At the PBEsol level, Al7As2P4Sb (P1) shows a unit cell volume (Z = 1) of 310.5 Å³. According to rev-vdW-DF2, Mo2O8W (P-3m1) has a conventional cell volume (11 atoms) of 171.2 Å³ and a volume per atom of 15.57 Å³. At the r2SCAN+U level, FeGaF5 (C2/m) shows a unit cell volume of 175.4 Å³ and a number of atoms in the cell of 14. At the PBEsol level, Zr4Pd4Cu4Ga2AlIn (I-42m) shows a cell volume of 505.1 Å³ and a number of formula units Z of 2. According to PBEsol, LiMgPtSb (F-43m) has a unit-cell volume of 269.5 Å³ and a number of formula units Z of 4. At the r2SCAN+U level, Cu2O7Sr4 (Cmmm) shows a conventional cell volume (26 atoms) of 429.8 Å³. According to r²SCAN, O6Sc2W (P2_12_12_1) has a volume of the conventional unit cell of 422.6 Å³ and a number of atoms in the cell of 36. According to r2SCAN+U+rVV10, Cl8Fe2KV (P-1) has a cell volume V (12 atoms) of 300.8 Å³ and a volume per atom of 25.07 Å³. At the r2SCAN+rVV10 level, Hg7NbTe16Tl16 (P1) shows a cell volume V of 1334 Å³, a number of atoms in the cell of 40 and a volume per atom of 33.34 Å³. According to r²SCAN, F6KMg2Rb (Fm-3m) has a cell volume V of 517.6 Å³ and a number of atoms in the cell of 40. At the TM level, TiNiGe (Pnma) shows a unit cell volume (12 atoms) of 163.3 Å³ and a volume per atom of 13.61 Å³. According to r2SCAN+rVV10, ILa2O2 (P4/nmm) has a volume of the conventional unit cell (10 atoms) of 263.3 Å³ and a volume per atom of 26.33 Å³. At the r2SCAN+rVV10 level, ISSr (C2/m) shows a volume of the unit cell of 426.7 Å³ and a number of formula units Z of 4. According to r²SCAN, BaSnMoO6 (Pna21) has a unit cell volume of 501.8 Å³ and a number of formula units Z of 4. At the PET-OMat-S (machine-learned potential) level, BaCa3Ge4Zn4 (C2/m) shows a unit cell volume (24 atoms) of 569.8 Å³ and a volume per atom of 23.74 Å³. At the r2SCAN+U level, Cs9Cr7O24 (R3) shows a unit-cell volume (hexagonal axes) of 2585 Å³, a number of atoms in the cell of 120 and a volume per atom of 21.54 Å³. At the LDA level, MoTa2Ti (F-43m) shows a cell volume V of 257.6 Å³ and a number of formula units Z of 4. According to r2SCAN+rVV10, Pd2SbPo (P-6m2) has a volume of the unit cell of 87.44 Å³, a number of atoms in the cell of 4 and a volume per atom of 21.86 Å³. At the PBE level, Ta6Cu5Al5Si2 (C2/m) shows a unit cell volume of 519.1 Å³ and a number of formula units Z of 2. According to r2SCAN+D3, magnesium aluminate spinel has a unit cell volume of 523.6 Å³ and a number of atoms in the cell of 56. According to r2SCAN+rVV10, AuBiSr2 (I4/mmm) has a unit-cell volume of 499.5 Å³, a number of formula units Z of 4 and a volume per atom of 31.22 Å³. At the HSE06 level, Ac2GeMgO6 (R-3) shows a unit cell volume (hexagonal axes) of 365.4 Å³ and a number of formula units Z of 3. At the HISS level, Al2Se3 (Cc) shows a unit cell volume (20 atoms) of 501.0 Å³ and a volume per atom of 25.05 Å³. According to rVV10, In6S2Se2Te5 (C2/m) has a volume of the unit cell (30 atoms) of 881.5 Å³.